DFT results

- CaH4P2O8 [P-1], electrons: HSE06+SOC Seebeck coefficient at 300 K and a carrier concentration of 1e+18 cm⁻³ -406 μV K⁻¹, Seebeck coefficient at 300 K and a carrier concentration of 1e+19 cm⁻³ -215 μV K⁻¹, Seebeck coefficient at 300 K and a carrier concentration of 1e+20 cm⁻³ -70 μV K⁻¹
- yttrium zirconate [Fd$\bar{3}$m], electron transport: HSE06+SOC Seebeck coefficient at 300 K and a carrier concentration of 1e+18 cm⁻³ -451 μV K⁻¹, Seebeck coefficient at 300 K and a carrier concentration of 1e+19 cm⁻³ -258 μV K⁻¹, Seebeck coefficient at 300 K and a carrier concentration of 1e+20 cm⁻³ -96 μV K⁻¹, Seebeck coefficient at 300 K and a carrier concentration of 1e+21 cm⁻³ -24 μV K⁻¹
- YPtSb [F-43m], holes: r²SCAN+SOC (remark: The undoped crystal's own electrons and holes change the coefficient by 10 μV/K or more up to 10¹⁸ per cm³ at 600 K and up to 10¹⁹ at 900 K, and the second set's often at heavier doping and lower temperature too. Those values hang on the gap, and on giving electrons and holes the same relaxation time. HSE06 gives these bands a gap of 0.58 eV) Seebeck coefficient at 300 K and a carrier concentration of 1e+18 cm⁻³ 354 μV K⁻¹, Seebeck coefficient at 300 K and a carrier concentration of 1e+19 cm⁻³ 171 μV K⁻¹, Seebeck coefficient at 300 K and a carrier concentration of 1e+20 cm⁻³ 56 μV K⁻¹
- C20H26O16Zn2 [P-1], holes: HSE06+SOC (remark: The holes are so heavy that they may hop rather than move in bands, which the calculation assumes) Seebeck coefficient at 300 K and a carrier concentration of 1e+18 cm⁻³ 690 μV K⁻¹, Seebeck coefficient at 300 K and a carrier concentration of 1e+19 cm⁻³ 491 μV K⁻¹, Seebeck coefficient at 300 K and a carrier concentration of 1e+20 cm⁻³ 293 μV K⁻¹, Seebeck coefficient at 300 K and a carrier concentration of 1e+21 cm⁻³ 88 μV K⁻¹
- CaAu$_2$(SO$_4$)$_4$ [C2/m], electron transport: r²SCAN+SOC (remark: The electrons are so heavy that they may hop rather than move in bands, which the calculation assumes) Seebeck coefficient at 300 K and a carrier concentration of 1e+18 cm⁻³ -751 μV K⁻¹, Seebeck coefficient at 300 K and a carrier concentration of 1e+19 cm⁻³ -552 μV K⁻¹, Seebeck coefficient at 300 K and a carrier concentration of 1e+20 cm⁻³ -353 μV K⁻¹, Seebeck coefficient at 300 K and a carrier concentration of 1e+21 cm⁻³ -146 μV K⁻¹
- KH$_3$F$_4$ [R$\bar{3}$c], electron transport: HSE06+SOC Seebeck coefficient at 300 K and a carrier concentration of 1e+18 cm⁻³ -425 μV K⁻¹, Seebeck coefficient at 300 K and a carrier concentration of 1e+19 cm⁻³ -233 μV K⁻¹, Seebeck coefficient at 300 K and a carrier concentration of 1e+20 cm⁻³ -79 μV K⁻¹
- silver(I) telluride [P2$_1$2$_1$2$_1$], electron transport: HSE06+SOC Seebeck coefficient at 300 K and a carrier concentration of 1e+18 cm⁻³ 2 μV K⁻¹, Seebeck coefficient at 300 K and a carrier concentration of 1e+19 cm⁻³ -22 μV K⁻¹, Seebeck coefficient at 300 K and a carrier concentration of 1e+20 cm⁻³ -21 μV K⁻¹
- Zr$_3$Pd$_4$Bi$_2$Sb$_2$ [I$\bar{4}$2m], electron transport: HSE06+SOC Seebeck coefficient at 300 K and a carrier concentration of 1e+18 cm⁻³ -356 μV K⁻¹, Seebeck coefficient at 300 K and a carrier concentration of 1e+19 cm⁻³ -170 μV K⁻¹, Seebeck coefficient at 300 K and a carrier concentration of 1e+20 cm⁻³ -69 μV K⁻¹, Seebeck coefficient at 300 K and a carrier concentration of 1e+21 cm⁻³ -53 μV K⁻¹
- SrP [P-62m], electrons: HSE06+SOC Seebeck coefficient at 300 K and a carrier concentration of 1e+18 cm⁻³ -399 μV K⁻¹, Seebeck coefficient at 300 K and a carrier concentration of 1e+19 cm⁻³ -210 μV K⁻¹, Seebeck coefficient at 300 K and a carrier concentration of 1e+20 cm⁻³ -76 μV K⁻¹, Seebeck coefficient at 300 K and a carrier concentration of 1e+21 cm⁻³ -46 μV K⁻¹
- slaked lime [P$\bar{3}$m1], holes: r²SCAN+SOC Seebeck coefficient at 300 K and a carrier concentration of 1e+18 cm⁻³ 695 μV K⁻¹, Seebeck coefficient at 300 K and a carrier concentration of 1e+19 cm⁻³ 497 μV K⁻¹, Seebeck coefficient at 300 K and a carrier concentration of 1e+20 cm⁻³ 302 μV K⁻¹, Seebeck coefficient at 300 K and a carrier concentration of 1e+21 cm⁻³ 127 μV K⁻¹
- ordered Hg$_{0.25}$Cd$_{0.75}$Se [P$\bar{4}$3m], holes: HSE06+SOC Seebeck coefficient at 300 K and a carrier concentration of 1e+18 cm⁻³ 492 μV K⁻¹, Seebeck coefficient at 300 K and a carrier concentration of 1e+19 cm⁻³ 297 μV K⁻¹, Seebeck coefficient at 300 K and a carrier concentration of 1e+20 cm⁻³ 126 μV K⁻¹, Seebeck coefficient at 300 K and a carrier concentration of 1e+21 cm⁻³ 42 μV K⁻¹
- Ca$_3$ZnO$_4$ [Cmmm], holes: r²SCAN+SOC Seebeck coefficient at 300 K and a carrier concentration of 1e+18 cm⁻³ 689 μV K⁻¹, Seebeck coefficient at 300 K and a carrier concentration of 1e+19 cm⁻³ 492 μV K⁻¹, Seebeck coefficient at 300 K and a carrier concentration of 1e+20 cm⁻³ 298 μV K⁻¹, Seebeck coefficient at 300 K and a carrier concentration of 1e+21 cm⁻³ 147 μV K⁻¹
- ordered PbZr$_{0.2}$Ti$_{0.8}$O$_3$ [Cmm2], holes: r²SCAN+SOC Seebeck coefficient at 300 K and a carrier concentration of 1e+18 cm⁻³ 490 μV K⁻¹, Seebeck coefficient at 300 K and a carrier concentration of 1e+19 cm⁻³ 293 μV K⁻¹, Seebeck coefficient at 300 K and a carrier concentration of 1e+20 cm⁻³ 112 μV K⁻¹, Seebeck coefficient at 300 K and a carrier concentration of 1e+21 cm⁻³ 25 μV K⁻¹
- Pb$_4$TiO$_6$ [Cc], electron transport: HSE06+SOC Seebeck coefficient at 300 K and a carrier concentration of 1e+18 cm⁻³ -561 μV K⁻¹, Seebeck coefficient at 300 K and a carrier concentration of 1e+19 cm⁻³ -364 μV K⁻¹, Seebeck coefficient at 300 K and a carrier concentration of 1e+20 cm⁻³ -176 μV K⁻¹
- GeS [P21/m], holes: HSE06+SOC Seebeck coefficient at 300 K and a carrier concentration of 1e+18 cm⁻³ 374 μV K⁻¹, Seebeck coefficient at 300 K and a carrier concentration of 1e+19 cm⁻³ 188 μV K⁻¹, Seebeck coefficient at 300 K and a carrier concentration of 1e+20 cm⁻³ 63 μV K⁻¹, Seebeck coefficient at 300 K and a carrier concentration of 1e+21 cm⁻³ 52 μV K⁻¹
- C6H4CdN4S2 [P21/m], holes: HSE06+SOC Seebeck coefficient at 300 K and a carrier concentration of 1e+18 cm⁻³ 657 μV K⁻¹, Seebeck coefficient at 300 K and a carrier concentration of 1e+19 cm⁻³ 459 μV K⁻¹, Seebeck coefficient at 300 K and a carrier concentration of 1e+20 cm⁻³ 267 μV K⁻¹, Seebeck coefficient at 300 K and a carrier concentration of 1e+21 cm⁻³ 105 μV K⁻¹
- SnB$_2$S$_4$ [Cccm], electron transport: HSE06+SOC Seebeck coefficient at 300 K and a carrier concentration of 1e+18 cm⁻³ -556 μV K⁻¹, Seebeck coefficient at 300 K and a carrier concentration of 1e+19 cm⁻³ -360 μV K⁻¹, Seebeck coefficient at 300 K and a carrier concentration of 1e+20 cm⁻³ -184 μV K⁻¹, Seebeck coefficient at 300 K and a carrier concentration of 1e+21 cm⁻³ -74 μV K⁻¹
- Ba$_2$Bi$_2$O$_2$S$_3$ [C2/m], holes: HSE06+SOC Seebeck coefficient at 300 K and a carrier concentration of 1e+18 cm⁻³ 478 μV K⁻¹, Seebeck coefficient at 300 K and a carrier concentration of 1e+19 cm⁻³ 285 μV K⁻¹, Seebeck coefficient at 300 K and a carrier concentration of 1e+20 cm⁻³ 136 μV K⁻¹, Seebeck coefficient at 300 K and a carrier concentration of 1e+21 cm⁻³ 48 μV K⁻¹
- AgZn2AlSe4 [I-42m], electrons: HSE06+SOC Seebeck coefficient at 300 K and a carrier concentration of 1e+18 cm⁻³ -254 μV K⁻¹, Seebeck coefficient at 300 K and a carrier concentration of 1e+19 cm⁻³ -93 μV K⁻¹, Seebeck coefficient at 300 K and a carrier concentration of 1e+20 cm⁻³ -24 μV K⁻¹
- scheelite-type BaWO4 [I41/a], electrons: r²SCAN+SOC Seebeck coefficient at 300 K and a carrier concentration of 1e+18 cm⁻³ -706 μV K⁻¹, Seebeck coefficient at 300 K and a carrier concentration of 1e+19 cm⁻³ -508 μV K⁻¹, Seebeck coefficient at 300 K and a carrier concentration of 1e+20 cm⁻³ -315 μV K⁻¹, Seebeck coefficient at 300 K and a carrier concentration of 1e+21 cm⁻³ -148 μV K⁻¹
- Ba$_2$BiScO$_5$ [Cmc2$_1$], electron transport: HSE06+SOC Seebeck coefficient at 300 K and a carrier concentration of 1e+18 cm⁻³ -610 μV K⁻¹, Seebeck coefficient at 300 K and a carrier concentration of 1e+19 cm⁻³ -412 μV K⁻¹, Seebeck coefficient at 300 K and a carrier concentration of 1e+20 cm⁻³ -218 μV K⁻¹, Seebeck coefficient at 300 K and a carrier concentration of 1e+21 cm⁻³ -62 μV K⁻¹
- SrWN$_3$ [P1], electron transport: r²SCAN+SOC (remark: The undoped crystal's own electrons and holes change the coefficient by 10 μV/K or more up to 10¹⁸ per cm³ at 900 K, and the second set's often at heavier doping and lower temperature too. Those values hang on the gap, and on giving electrons and holes the same relaxation time. r2SCAN usually makes a gap too narrow. HSE06 gives these bands a gap of 1.92 eV) Seebeck coefficient at 300 K and a carrier concentration of 1e+18 cm⁻³ -594 μV K⁻¹, Seebeck coefficient at 300 K and a carrier concentration of 1e+19 cm⁻³ -397 μV K⁻¹, Seebeck coefficient at 300 K and a carrier concentration of 1e+20 cm⁻³ -208 μV K⁻¹, Seebeck coefficient at 300 K and a carrier concentration of 1e+21 cm⁻³ -59 μV K⁻¹
- CdGa$_4$P$_4$S [R3m], holes: HSE06+SOC Seebeck coefficient at 300 K and a carrier concentration of 1e+18 cm⁻³ 469 μV K⁻¹, Seebeck coefficient at 300 K and a carrier concentration of 1e+19 cm⁻³ 280 μV K⁻¹, Seebeck coefficient at 300 K and a carrier concentration of 1e+20 cm⁻³ 126 μV K⁻¹, Seebeck coefficient at 300 K and a carrier concentration of 1e+21 cm⁻³ 38 μV K⁻¹
- GeNb2O6 [Cc], holes: HSE06+SOC Seebeck coefficient at 300 K and a carrier concentration of 1e+18 cm⁻³ 610 μV K⁻¹, Seebeck coefficient at 300 K and a carrier concentration of 1e+19 cm⁻³ 412 μV K⁻¹, Seebeck coefficient at 300 K and a carrier concentration of 1e+20 cm⁻³ 219 μV K⁻¹, Seebeck coefficient at 300 K and a carrier concentration of 1e+21 cm⁻³ 63 μV K⁻¹